Formula & Symmetry & System & Method & Remark & Result \\
\hline
Cu2HgGeTeSe3 & Cm & electrons & r2SCAN + SOC & The undoped crystal's own electrons and holes change the coefficient by 10 μV/K or more up to 10¹⁹ per cm³ at 300 K, up to 10¹⁹ at 600 K and up to 10²⁰ at 900 K, and the second set's often at heavier doping and lower temperature too. Those values hang on the overlap, and on giving electrons and holes the same relaxation time. r2SCAN can close a real gap. HSE06 gives these bands a gap of 0.38 eV & Seebeck coefficient at 300 K (doping 1e+18 per cm³) -51 μV/K; Seebeck coefficient at 300 K (doping 1e+19 per cm³) -86 μV/K; Seebeck coefficient at 300 K (doping 1e+20 per cm³) -44 μV/K \\
triclinic NaI·2H$_2$O & P-1, No. 2 & hole transport & HSE06 + SOC & - & Seebeck coefficient at 300 K (doping 1e+18 per cm³) 733 μV/K; Seebeck coefficient at 300 K (doping 1e+19 per cm³) 534 μV/K; Seebeck coefficient at 300 K (doping 1e+20 per cm³) 337 μV/K; Seebeck coefficient at 300 K (doping 1e+21 per cm³) 146 μV/K \\
tetragonal KNaNdTaO$_5$ & P4/nmm, No. 129 & hole transport & r2SCAN + SOC & - & Seebeck coefficient at 300 K (doping 1e+18 per cm³) 604 μV/K; Seebeck coefficient at 300 K (doping 1e+19 per cm³) 406 μV/K; Seebeck coefficient at 300 K (doping 1e+20 per cm³) 209 μV/K; Seebeck coefficient at 300 K (doping 1e+21 per cm³) 53 μV/K \\
double perovskite LiLa$_2$NbO$_6$ & - & hole transport & r2SCAN + SOC & - & Seebeck coefficient at 300 K (doping 1e+18 per cm³) 780 μV/K; Seebeck coefficient at 300 K (doping 1e+19 per cm³) 582 μV/K; Seebeck coefficient at 300 K (doping 1e+20 per cm³) 384 μV/K; Seebeck coefficient at 300 K (doping 1e+21 per cm³) 187 μV/K \\
rhombohedral silver rhodium selenide (AgRhSe$_2$) & R-3m, No. 166 & hole transport & HSE06 + SOC & - & Seebeck coefficient at 300 K (doping 1e+18 per cm³) 496 μV/K; Seebeck coefficient at 300 K (doping 1e+19 per cm³) 301 μV/K; Seebeck coefficient at 300 K (doping 1e+20 per cm³) 132 μV/K; Seebeck coefficient at 300 K (doping 1e+21 per cm³) 47 μV/K \\
rhombohedral calcium bismuth selenide (CaBi$_2$Se$_4$) & R-3m, No. 166 & hole transport & r2SCAN + SOC & The undoped crystal's own electrons and holes change the coefficient by 10 μV/K or more up to 10¹⁸ per cm³ at 600 K and up to 10¹⁹ at 900 K, and the second set's often at heavier doping and lower temperature too. Those values, of which some even have their sign reversed, hang on the gap, and on giving electrons and holes the same relaxation time. r2SCAN usually makes a gap too narrow. HSE06 gives these bands a gap of 0.58 eV & Seebeck coefficient at 300 K (doping 1e+18 per cm³) 380 μV/K; Seebeck coefficient at 300 K (doping 1e+19 per cm³) 201 μV/K; Seebeck coefficient at 300 K (doping 1e+20 per cm³) 85 μV/K \\
triclinic SrCaAl$_2$Si$_2$N$_6$ & P1, No. 1 & hole transport & r2SCAN + SOC & - & Seebeck coefficient at 300 K (doping 1e+18 per cm³) 569 μV/K; Seebeck coefficient at 300 K (doping 1e+19 per cm³) 371 μV/K; Seebeck coefficient at 300 K (doping 1e+20 per cm³) 181 μV/K; Seebeck coefficient at 300 K (doping 1e+21 per cm³) 50 μV/K \\
orthorhombic C$_4$H$_7$InO$_5$ & Cmcm, No. 63 & hole transport & r2SCAN + SOC & - & Seebeck coefficient at 300 K (doping 1e+18 per cm³) 662 μV/K; Seebeck coefficient at 300 K (doping 1e+19 per cm³) 464 μV/K; Seebeck coefficient at 300 K (doping 1e+20 per cm³) 269 μV/K; Seebeck coefficient at 300 K (doping 1e+21 per cm³) 100 μV/K \\
HoIrSi3 & I4mm & holes & r2SCAN + SOC & The undoped crystal's own electrons and holes change the coefficient by 10 μV/K or more up to 10²¹ per cm³ at 300 K, up to 10²¹ at 600 K and up to 10²¹ at 900 K, and the second set's often at heavier doping and lower temperature too. Those values hang on the overlap, and on giving electrons and holes the same relaxation time. In the DFT code and without spin-orbit coupling, HSE06 gives these bands no gap & Seebeck coefficient at 300 K (doping 1e+18 per cm³) 2 μV/K; Seebeck coefficient at 300 K (doping 1e+19 per cm³) 2 μV/K; Seebeck coefficient at 300 K (doping 1e+20 per cm³) 2 μV/K; Seebeck coefficient at 300 K (doping 1e+21 per cm³) 2 μV/K \\
monoclinic C$_7$H$_2$Ag$_2$O$_6$ & C2/c, No. 15 & hole transport & HSE06 + SOC & - & Seebeck coefficient at 300 K (doping 1e+18 per cm³) 592 μV/K; Seebeck coefficient at 300 K (doping 1e+19 per cm³) 394 μV/K; Seebeck coefficient at 300 K (doping 1e+20 per cm³) 203 μV/K; Seebeck coefficient at 300 K (doping 1e+21 per cm³) 63 μV/K \\
Cd2Sn2Sb3P & C2 & electrons & HSE06 + SOC & - & Seebeck coefficient at 300 K (doping 1e+18 per cm³) -101 μV/K; Seebeck coefficient at 300 K (doping 1e+19 per cm³) -38 μV/K \\
Ag2HgSnSeS3 & Cm & electrons & HSE06 + SOC & - & Seebeck coefficient at 300 K (doping 1e+18 per cm³) -228 μV/K; Seebeck coefficient at 300 K (doping 1e+19 per cm³) -81 μV/K; Seebeck coefficient at 300 K (doping 1e+20 per cm³) -24 μV/K \\
double perovskite Ca$_3$WO$_6$ & - & n-type carriers & r2SCAN + SOC & - & Seebeck coefficient at 300 K (doping 1e+18 per cm³) -553 μV/K; Seebeck coefficient at 300 K (doping 1e+19 per cm³) -358 μV/K; Seebeck coefficient at 300 K (doping 1e+20 per cm³) -186 μV/K; Seebeck coefficient at 300 K (doping 1e+21 per cm³) -89 μV/K \\
tetragonal bismuth fluoride (BiF$_5$) & I4/m, No. 87 & n-type carriers & HSE06 + SOC & - & Seebeck coefficient at 300 K (doping 1e+18 per cm³) -484 μV/K; Seebeck coefficient at 300 K (doping 1e+19 per cm³) -289 μV/K; Seebeck coefficient at 300 K (doping 1e+20 per cm³) -118 μV/K; Seebeck coefficient at 300 K (doping 1e+21 per cm³) -31 μV/K \\
hexagonal zinc oxide (ZnO) & P6$_3$mc, No. 186 & n-type carriers & HSE06 + SOC & - & Seebeck coefficient at 300 K (doping 1e+18 per cm³) -314 μV/K; Seebeck coefficient at 300 K (doping 1e+19 per cm³) -137 μV/K; Seebeck coefficient at 300 K (doping 1e+20 per cm³) -35 μV/K \\
Ca2AgTaO6 & P21/m & holes & r2SCAN + SOC & The undoped crystal's own electrons and holes change the coefficient by 10 μV/K or more up to 10¹⁸ per cm³ at 600 K and up to 10¹⁹ at 900 K, and the second set's often at heavier doping and lower temperature too. Those values, of which some even have their sign reversed, hang on the gap, and on giving electrons and holes the same relaxation time. r2SCAN usually makes a gap too narrow. HSE06 gives these bands a gap of 1.67 eV & Seebeck coefficient at 300 K (doping 1e+18 per cm³) 700 μV/K; Seebeck coefficient at 300 K (doping 1e+19 per cm³) 503 μV/K; Seebeck coefficient at 300 K (doping 1e+20 per cm³) 310 μV/K; Seebeck coefficient at 300 K (doping 1e+21 per cm³) 139 μV/K \\